First-principles data

Q: What does r2SCAN+rVV10 give for R-3m NaRhO2(10-14) on Fd-3m Si(100)?
A: The work per unit area to separate the interface into two free surfaces is 2.40 J/m^2, the shortest nearest-neighbor distance across the interface is 1.69 Å and the interfacial dipole shift is -0.935 eV.

Task: estimate the hybrid DFT (HSE06) result for LiAgAl2Sn2Se8 in Imm2.
Answer: cell length a 7.633 Å, unit-cell edge length b 7.897 Å, c 10.93 Å, theoretical density 5.230 g/cm³ and nearest-neighbor distance averaged over all atoms 2.578 Å

Q: What does SCAN+rVV10 give for a tantalum-for-zirconium substitution (Ta_{Zr}) (12-fold site) in Zr₃TiRh₄ in P4/mmm (1 in 12)?
A: The D(E) averaged from about 0.4 eV below to about 0.4 eV above EF is 0.851 states/eV per atom.

Q: What does hybrid DFT (HSE06) give for the InGaAlSb₃ (1 1 0) surface in Amm2 (8.2 Å film)?
A: The calculated band gap Eg is 0.00 eV.

Q: What does r2SCAN+rVV10 give for CaGe₃Br₈ in R3̄m?
A: The monolayer thickness excluding van der Waals radii is 3.20 Å, the monolayer strain on release from the crystal is 0.0 %, the interlayer spacing in the crystal is 6.32 Å and the shortest interlayer contact is 3.89 Å.

Q: What does r2SCAN+rVV10 give for Ga₇AlSb₈ in F4̄3m (remark: without LO-TO splitting)?
A: The maximum zone-center phonon frequency (no LO-TO splitting) is 322 cm⁻¹.

Q: What does r2SCAN+U give for MnZrO₃ in R3̄?
A: The separation of the two highest valence bands in the VBM spin channel is 0.07 eV.

Q: What does r2SCAN+rVV10 give for Sc₄C₃(110) covered by t-ZrO₂(100), coincidence cell 2?
A: The shortest nearest-neighbor distance across the interface is 1.99 Å.

Q: What does DFT (r2SCAN) give for LuScVFe₃ in P6₃mc?
A: The shear modulus of elasticity is 54 GPa and the Young's modulus of elasticity is 135 GPa.

Q: What does DFT (r2SCAN) give for CaAg₈Zn₂ in C2/m?
A: The DOS at the Fermi level is 0.25 per eV per atom.

Q: What does r2SCAN with spin–orbit coupling give for hole transport in Sr₃CaO₄ in Cmmm?
A: The maximum PF/τ at 300 K is 42 ×10¹⁰ W/(m K² s), the maximum PF/τ at 600 K is 94 ×10¹⁰ W/(m K² s) and the maximum PF/τ at 900 K is 120 ×10¹⁰ W/(m K² s).

Task: estimate the hybrid DFT (HSE06) result for the La₃GaOS₅ (1 0 0) surface in Pnma (terminated by S over Ga, from the bulk band edges).
Answer: surface ionization energy 6.55 eV

Q: What does PBEsol+U give for 6H-B Ba₃NiSb₂O₉ (on the r2SCAN+U structure) (remark: on the structure from r²SCAN+U)?
A: The optical permittivity ε_opt is 4.78.

Q: What does HSE06 with spin–orbit coupling give for holes in AlPS4 in P-42c?
A: The Seebeck coefficient α for a doping density of 1e+18/cm³ at 300 K is 546 μV K⁻¹, the Seebeck coefficient α for a doping density of 1e+19/cm³ at 300 K is 350 μV K⁻¹, the Seebeck coefficient α for a doping density of 1e+20/cm³ at 300 K is 179 μV K⁻¹ and the Seebeck coefficient α for a doping density of 1e+21/cm³ at 300 K is 84 μV K⁻¹.

Task: estimate the DFT (r2SCAN) result for Sc₄O₃N in Pm3̄m.
Answer: average atomic basin volume of scandium from Bader analysis 9.3 Å^3, average atomic basin volume of oxygen from Bader analysis 12.2 Å^3 and average atomic basin volume of nitrogen from Bader analysis 14.4 Å^3

Q: What does BEEF-vdW give for a neutral nickel antisite on the gallium site (Ni_{Ga}) (12-fold site) in UNiGa₅ in P4/mmm (28-atom cell, from the pure elements) (remark: not the ground state; doubtful: it includes the strain energy of another functional's geometry)?
A: The formation energy is 0.38 eV.

Q: What does r2SCAN+rVV10 with HSE06 band edges give for 1L-WS₂/1L-W₀.₅Mo₀.₅S₂ (remark: this method failed a lab check: barrier for holes)?
A: The valence-band offset (bottom layer minus the top layer) is -0.198 eV.

Q: What does hybrid DFT (HSE06) give for hydrogen at an interstitial site (Hᵢ) in Tb₃WO₆(BO₃) in P6₃ (remark: 4f levels left out)?
A: The (+/0) CTL above the VBM is 3.93 eV, the (+/0) CTL below the CBM is 0.93 eV, the (0/-) CTL above the VBM is 4.22 eV and the (0/-) CTL below the CBM is 0.64 eV.

Q: What does r2SCAN with HSE06 band edges give for O on F's site in Ba2Mg3F10 in C2/m (site 4i at 0.37 0 0.26)?
A: The unpaired electron number in the q = +1 state is 2, the unpaired electron number in the q = 0 state is 1 and the unpaired electron number in the q = -1 state is 0.00.

Q: What does r2SCAN+rVV10 give for Ba₄PdAg in C2/c?
A: The calculated monolayer bandgap Eg is 0.00 eV.

Task: estimate the hybrid DFT (HSE06) result for RbBa₂CrCl₈ in P1̄.
Answer: maximum magnitude of the atomic-sphere moment μ(Cr) 2.75 μ_B

Task: estimate the HSE06 with spin–orbit coupling result for TaB in Cmcm.
Answer: intrinsic electrical conductivity divided by the relaxation time at 300 K 410 ×10¹⁸ per Ω m s, intrinsic electrical conductivity divided by the relaxation time at 600 K 410 ×10¹⁸ per Ω m s and intrinsic electrical conductivity divided by the relaxation time at 900 K 410 ×10¹⁸ per Ω m s

Q: What does hybrid DFT (HSE06) give for C₁₃H₁₄O₄ in P1̄?
A: The calculated direct band gap is 5.93 eV and the bandgap calculated with spin–orbit coupling (SOC) is 5.89 eV.

Task: estimate the r2SCAN+rVV10 result for Ba2CuO2I in P21/m.
Answer: energy above the hull (EAH) 8 meV per atom, E_coh 4.78 eV/atom, theoretical density 4.94 g/cm³ and spin-orbit-corrected formation energy per atom -2.158 eV/atom

Q: What does HSE06 with spin–orbit coupling give for holes in Sr4SnO6 in R-3c (remark: The holes are so heavy that they may hop rather than move in bands, which the calculation assumes)?
A: The Seebeck coefficient α for a doping density of 1e+18/cm³ at 300 K is 813 μV K⁻¹, the Seebeck coefficient α for a doping density of 1e+19/cm³ at 300 K is 615 μV K⁻¹, the Seebeck coefficient α for a doping density of 1e+20/cm³ at 300 K is 417 μV K⁻¹ and the Seebeck coefficient α for a doping density of 1e+21/cm³ at 300 K is 220 μV K⁻¹.

Q: What does DFT (r2SCAN) give for LaNi₂Zn in Pmmn?
A: The reflectivity (450 nm) is 55 %, the reflectivity (550 nm) is 58 %, the reflectivity (633 nm) is 59 % and the reflectivity (650 nm) is 59 %.

Q: What does DFT-PBEsol give for an indium-for-titanium substitution (In_{Ti}) in SrTiSi₂O₇ in Cmcm (1 in 4)?
A: The calculated energy of the lowest unoccupied state relative to the highest occupied state is 0.443 eV.

Q: What does MACE-MPA-0 (machine-learned potential) give for Ge₂Nb₂O₇ in C2/m?
A: The lowest zone-center optical phonon frequency (negative if imaginary) is -111.8 cm⁻¹.

Task: estimate the DFT (r2SCAN) result for Th₂Ru₆C₅ in P4/mbm (remark: metallic, and in good metals electrons carry most of the heat).
Answer: B/G ratio 2.11, longitudinal wave speed cL 6.21 km/s, transverse sound velocity 3.34 km/s, average speed of sound 3.73 km/s, Debye characteristic temperature 469 K and κ_min 1.3 W/(m K)

Task: estimate the hybrid DFT (HSE06) result for Pb₂Sn₆Se₇S in Cm.
Answer: calculated Eg (direct) 1.082 eV

Task: estimate the r2SCAN+rVV10 shifted to the HSE06 gap result for Sr₅Te₄Se in I4/mmm.
Answer: refractive index n (λ → ∞) 2.30, optical permittivity ε_opt 5.31, optical constant n at 589 nm 2.46, optical anisotropy Δn in the long-wavelength limit 0.003, optical birefringence at 589 nm 0.006 and direct absorption onset at α = 1 μm⁻¹ 3.10 eV

Q: What does MACE-MPA-0 (machine-learned potential) give for TiNbPd₄ in C2/m (on the lattice of TiVPd4)?
A: The bulk modulus B is 218 GPa.